Computed values

DFT (r2SCAN) run on yttrium dioxymonocyanamide (P6₃/mmc) finished: total spin moment = 0.00 μB/formula unit
DFT (r2SCAN) run on KSb₃Zn₄ (P4/mmm) finished: total spin moment = 0.00 μB/formula unit
DFT (r2SCAN) run on Nb₂O₇Sn₂ (I4₁) finished: total spin moment = 0.00 μB/formula unit
r2SCAN+rVV10 run on MgMn₃Te₄ (P4̄m2) finished: total spin moment = 0.00 μB/formula unit
DFT (LDA) run on CuRuFeAl (F-43m) (remark: another spin order may be lower) finished: total spin moment = 2.63 μB/formula unit
DFT (r2SCAN) run on B₄MoRe (P6̄m2) finished: total spin moment = 0.00 μB/formula unit
DFT (r2SCAN) run on Br₃MgTl (P6₃/mmc) finished: total spin moment = 0.00 μB/formula unit
r2SCAN+rVV10 run on GaInTe₃ (Cm) finished: total spin moment = 0.00 μB/formula unit
DFT-PBE run on B₃TaW (Cmcm) finished: total spin moment = 0.00 μB/formula unit
r2SCAN+rVV10 run on AsClF4 (P1) finished: total spin moment = 0.00 μB/formula unit
DFT (r2SCAN) run on Ir3Au2B2 (P-4m2) finished: total spin moment = 0.00 μB/formula unit
DFT (r2SCAN) run on UFe4P12 (Im-3) finished: total spin moment = 2.00 μB/formula unit